LaInSe2 (Amm2) was studied in r2SCAN+rVV10, where its unit cell volume (8 atoms) equals 209.5 Å³.
Within GGA-PBEsol, NbMo2 intermetallic (#164) is found to have a volume of the conventional unit cell (3 atoms) of 47.86 Å³ and a volume per atom of 15.95 Å³.
L12 AgCu3 was studied in r²SCAN, where its unit cell volume equals 52.23 Å³, its number of atoms in the cell equals 4 and its volume per atom equals 13.06 Å³.
RaCO3 (#59) was studied in r²SCAN, where its volume of the conventional unit cell (Z = 2) equals 143.0 Å³ and its volume per atom equals 14.30 Å³.
Within r²SCAN, ScAgCd2 intermetallic (#225) is found to have a unit-cell volume of 316.2 Å³ and a number of formula units Z of 4.
Within GGA-PBE, C14 Be2Cr (remark: doubtful) is found to have a volume of the conventional unit cell (Z = 4) of 105.5 Å³ and a volume per atom of 8.791 Å³.
YGaSnSi (P4/mmm) was studied in HISS+SOC, where its cell volume V equals 166.8 Å³ and its number of formula units Z equals 2.
the barium titanium nitride BaTi3N4 (#129) was studied in r²SCAN, where its unit-cell volume (16 atoms) equals 208.6 Å³.
Within LDA, CHN (#107) is found to have a volume of the conventional unit cell of 65.70 Å³ and a number of atoms in the cell of 6.
Rh5Be4Ge (R-3m) was studied in r²SCAN, where its conventional cell volume (hexagonal axes, Z = 3) equals 337.2 Å³ and its volume per atom equals 11.24 Å³.
Within SevenNet-l3i5 (machine-learned potential), R8 Ge (R-3) (remark: doubtful) is found to have a cell volume (hexagonal axes, 24 atoms) of 527.9 Å³ and a volume per atom of 22.00 Å³.
Sc2Rh2Zn (Immm) was studied in r²SCAN, where its volume of the conventional unit cell (Z = 2) equals 172.7 Å³.
Within GGA-PBEsol, Ti3Ru2Au (P4/mmm) is found to have a unit-cell volume of 90.03 Å³, a number of formula units Z of 1 and a volume per atom of 15.00 Å³.
Within vdW-DF-cx, BiAsP2Se6 (#1) is found to have a unit cell volume (10 atoms) of 247.0 Å³.
Within GGA-PBEsol, CdSiMoO6 (#149) is found to have a unit cell volume of 100.9 Å³ and a number of formula units Z of 1.
Ge3In2O6 (#139) was studied in r²SCAN, where its volume of the conventional unit cell (Z = 2) equals 316.7 Å³ and its volume per atom equals 14.39 Å³.